## orthorhombic MnAl2Te4 [Amm2, #38]
r²SCAN results
conventional cell volume: 449.0 Å³
number of atoms in the cell: 14

## Ti3MoSi3Ge [Pm]
r²SCAN results
conventional cell volume (8 atoms): 118.3 Å³

## trigonal Ga2AlP2As [P3m1, #156]
GFN1-xTB (tight binding) results
conventional cell volume (6 atoms): 134.0 Å³
volume per atom: 22.33 Å³

## monoclinic Sn4SSeTe2 [Pm, #6]
r2SCAN+rVV10 results
conventional cell volume: 235.1 Å³
number of formula units Z: 1
volume per atom: 29.38 Å³

## monoclinic WMoS2Se2 [Pm, #6]
r2SCAN+D3(BJ) results
conventional cell volume: 230.3 Å³
number of atoms in the cell: 12

## rhombohedral K4MgP2 [R-3m, #166]
LAK results
conventional cell volume (hexagonal axes): 757.0 Å³
number of formula units Z: 3

## tetragonal PbZnS2 [P-4m2, #115]
GGA-PBEsol results
conventional cell volume (4 atoms): 103.4 Å³

## tetragonal CaLaNi [I4mm, #107]
MACE-MPA-0 (machine-learned potential) results
conventional cell volume (Z = 2): 171.6 Å³

## rhombohedral AcMo6S8 [R-3, #148]
r²SCAN results
conventional cell volume (hexagonal axes): 868.5 Å³
number of atoms in the cell: 45

## monoclinic TiW [P2_1/m, #11]
LDA results
conventional cell volume: 61.34 Å³
number of formula units Z: 2

## NaH2N [P21/m]
r²SCAN results
conventional cell volume: 75.21 Å³
number of atoms in the cell: 8
volume per atom: 9.401 Å³

## rhombohedral Ag3SBr [R3, #146]
GGA-PBEsol results
conventional cell volume (hexagonal axes): 317.0 Å³
number of atoms in the cell: 15

## trigonal Mn4NiCu5 [P3m1, #156]
r²SCAN results
remark: not the ground state; doubtful
conventional cell volume (10 atoms): 128.0 Å³

## orthorhombic InGa3AlP5 [Imm2, #44]
r2SCAN+D4 results
conventional cell volume: 422.4 Å³
number of atoms in the cell: 20
volume per atom: 21.12 Å³

## monoclinic AsNO [Cc, #9]
r²SCAN results
conventional cell volume (12 atoms): 179.6 Å³

## triclinic Cd2Hg4Se5S [P1, #1]
MACE-MPA-0+D3(BJ) (machine-learned potential) results
conventional cell volume: 345.7 Å³
number of atoms in the cell: 12
volume per atom: 28.81 Å³